Computed values

r2SCAN+rVV10 gives LaBiPdS₅ in Pmmn, no. 59 a formation energy per atom of -0.91 eV per atom. r2SCAN meta-GGA gives Hf₁₀NiSnSb₄ in I422, no. 97 an intraband plasma frequency of 2.20 eV, a r.m.s. Fermi speed of 2.43 ×10⁵ m/s, a resistivity–mean free path product (ρλ) of 27.9 ×10⁻¹⁶ Ω m², a minimum plasma frequency of 1.70 eV, a max. plasma freq. of 2.96 eV and a resistivity scaling figure of merit ρλ for the best axis of 17.5 ×10⁻¹⁶ Ω m².